{"formula": "TaWS4", "sg": "Cm", "xc": "PBE+D3(BJ)", "volume of the unit cell (Z = 2) [Å³]": 214.8}
{"formula": "CdHgSTe", "sg": "P3m1", "xc": "SevenNet-l3i5 (machine-learned potential)", "volume of the unit cell [Å³]": 125.9, "number of formula units Z": 1}